Simulation summary

Crystal, Symmetry, Theory, Spectral extent of optical hyperbolicity [eV], Average interband ε₂ between 800 and 2500 nm
Pt6Ag5, No. 12, DFT-r2SCAN, 0.00, 60
ZnInGa5, No. 123, DFT-r2SCAN, 0.00, 93
Ba2Pd5Ge4, No. 64, DFT-r2SCAN, 0.00, 27
Sc3NiPd2Al3, No. 189, DFT-r2SCAN, 0.00, 28